Simulation summary

We ran r2SCAN on monoclinic HfO5Te in C2/c, No. 15 (T = 600 K) and found that its median phonon group velocity (heat-carrying modes, minimum-κ direction) is 2.2 km s⁻¹ and its τ_median of heat carriers along the axis of smallest κ is 3.4 ps. When rhombohedral K4O8Pb3 in R-3m, No. 166 is calculated with r2SCAN, the enthalpy of formation is -1.3 eV per atom.